r2SCAN meta-GGA predicts that tetragonal Y4Fe3IrSi4 in P-4m2 has a total magnetic moment per atom of 0.0 μB per atom.
HSE06 hybrid DFT predicts that calciotantite (CaTa4O11) has a total magnetic moment per atom of 0.0 μB per atom.
DFT (PBE) predicts that monoclinic HfMoSb4 in Cm has a total magnetic moment per atom of 0.0 μB per atom.
DFT-LDA predicts that Ag3PO4 in Cmc21 has a total magnetic moment per atom of 0.0 μB per atom.
r²SCAN+rVV10 gives monoclinic CsUNbO6 in P2_1/c a total magnetic moment per atom of 0.0 μB per atom.
r2SCAN meta-GGA gives hexagonal Zr3RhIr2Sn3 in P-62m a total magnetic moment per atom of 0.0 μB per atom.
r2SCAN meta-GGA gives trigonal LiCeCo2P2 in P-3m1 (remark: the magnetic order is undecided) a total magnetic moment per atom of 0.0 μB per atom.
r2SCAN meta-GGA predicts that monoclinic Cd5(BO3)3Cl in Cm has a total magnetic moment per atom of 0.0 μB per atom.
r²SCAN+rVV10 gives TlBiSe2 in Fd-3m a total magnetic moment per atom of 0.0 μB per atom.
r2SCAN meta-GGA gives HfTi2Ir2B2 in Cmmm a total magnetic moment per atom of 0.0 μB per atom.
r2SCAN meta-GGA predicts that monoclinic LiBa4N2F3 in C2/m has a total magnetic moment per atom of 0.0 μB per atom.
r2SCAN meta-GGA predicts that NiGa3 in P4/mmm has a total magnetic moment per atom of 0.0 μB per atom.